Computed values

- BiO8SbTl2 [Immm]: r2SCAN E_form -1.04 eV/atom